Simulation summary

When Sr3Zn4 (space group Immm) is calculated with PET-OMAD-S (machine-learned potential), the Voigt–Reuss–Hill shear modulus is 12.33 GPa, the aggregate Young's modulus Y (VRH) is 32.09 GPa, the ν_VRH is 0.301, the longitudinal acoustic velocity (polycrystalline average) is 3.104 km/s, the speed of sound (shear waves, polycrystal) is 1.657 km/s and the θD^el is 182.2 K.

When the interface of ZnS1−xSex (x = 0.625) with GaAs1−xPx (x = 0.25) grown on GaAs(110) is calculated with HSE06 with spin–orbit coupling, the Ev(first layer) - Ev(second layer) is -1.012 eV, the theoretical Eg(first layer) is 2.407 eV and the theoretical Eg(second layer) is 1.468 eV.

We ran hybrid DFT (HSE06) on Pt5Ag (space group P4/mmm) (remark: without LO-TO splitting) and found that its top zone-centre optical mode is 191 cm⁻¹.

We ran r²SCAN+U on Co2La2O5 (space group Pnma) and found that its one-dimensional rms displacement of La atoms at 0 K is 0.037 angstrom, its one-dimensional rms displacement of Co atoms at 0 K is 0.042 angstrom and its one-dimensional rms displacement of O atoms at 0 K is 0.062 angstrom.

When a (0 1 0)-oriented surface of Si2Zr (space group Fddd) (top layer Si, then Zr) is calculated with DFT (r2SCAN), the E_vac − EF is 3.84 eV. When Si2Zr (Cmcm) is measured, the work function is 3.95 eV.

When CoCrRuSi (space group F-43m) is calculated with DFT (r2SCAN), the D(EF) is 0.49 per eV per atom.

When CuO2P2Y2Zn (space group P-4m2) (at the lattice parameters of Y2CuZnAs2O2) is calculated with r²SCAN+rVV10, the density of states N(E) averaged over approximately EF ± 0.2 eV is 0.198 states/eV per atom.

When a (11-20)-oriented surface of S3SrY2 (space group P-3m1) (4.0 Å thick film) is calculated with r²SCAN+SOC (remark: doubtful: it includes the strain energy of another functional's geometry), the surface energy is 1.01 J/m2.

When Dy_Zr in O2Zr (space group Pca2_1) is calculated with hybrid DFT (HSE06) (remark: 4f levels left out), the (-1/+1) level relative to the valence band maximum is 0.84 eV and the (-1/+1) level's depth below the conduction band minimum is 4.66 eV.

When BiO5RbSr2 (space group Immm) is calculated with DFT (r2SCAN), the energy separation between the two highest valence bands is 0.18 eV.

We ran rMS-RPBEl on CrTa3 (space group Pm-3n) and found that its magnetic moment is 0.44 μB per atom.

We ran DFT-PBEsol on MgO6Sn2Zn (space group R3) and found that its average electron effective mass is 0.24 m0.

When LaMgSc2 (space group Immm) is calculated with DFT (r2SCAN), the La-site Vzz is -10.7 ×10²¹ V/m², the η of the EFG at La is 0.71, the absolute value of the nuclear quadrupole coupling constant of lanthanum is 53.5 MHz, the highest zero-field quadrupole resonance frequency of the La nuclei is 10.8 MHz, the Sc-site Vzz is 1.45 ×10²¹ V/m² and the η of the EFG at Sc is 0.11.

When Cu2CdI3Br (space group Cm) is calculated with r²SCAN+rVV10, the Cu-site Vzz is -0.48 ×10²¹ V/m², the η of the EFG at Cu is 0.73, the absolute value of the nuclear quadrupole coupling constant of copper is 2.55 MHz, the highest zero-field quadrupole resonance frequency of the Cu nuclei is 1.38 MHz, the Cd-site Vzz is -0.80 ×10²¹ V/m² and the η of the EFG at Cd is 0.50.

We ran WC on Ag2CuSn3 (space group R-3c) and found that its density of states N(E) averaged over approximately EF ± 0.4 eV is 0.377 states/eV per atom.

We ran DFT-PBEsol on Pd2Ti (space group Immm) (remark: without LO-TO splitting) and found that its top zone-centre optical mode is 209 cm⁻¹.